DFT results

With r2SCAN, we obtain for AgCu2Ga3O6 in C2/m (remark: no self-trapped carrier was found) an electron self-trapping energy of 0.00 eV.

With HSE06, we obtain for C₁₀H₁₀CoN₄O₄ in P2₁/c, #14 a computed layer band gap of 4.55 eV.

Calculations on As2Se2S in C2/m (at 300 K) with r2SCAN+rVV10 yield a median speed (heat carriers along the best direction) of 1.6 km/s and a median lifetime (heat carriers along the best direction) of 3.6 ps.

With r2SCAN, we obtain for LaNiZn₁₁ in C2/m, #12 a volume of 15.3 Å³ per atom.

With HISS, we obtain for BeAg₂SiS₄ in I-4, #82 a computed widest gap near the Fermi level of 3.978 eV and a computed gap between filled and empty levels of 3.978 eV.

Calculations on an antiperovskite Ti₃AlN (100)/orthorhombic Pt₂Ge₃ (100) junction with r2SCAN+rVV10 yield a work of separation of 3.64 J/m², a shortest distance across of 2.40 Å and a contact potential of -0.80 eV.

With r2SCAN+rVV10, we obtain for NaTlTcCl₆ in P-31c, #163 an energy above hull of 63 meV/atom, a cohesive energy of 3.34 eV/atom, a density of 3.51 g/cm³ and a formation energy with spin-orbit coupling of -1.323 eV/atom.

Calculations on a neutral Cu-on-Se antisite defect (CuSe) in KCuSe in P6₃/mmc, #194 (24-atom simulation cell, with respect to the elemental phases) with MACE-MPA-0+D3(BJ) (machine-learned potential) yield a formation energy of 4.07 eV.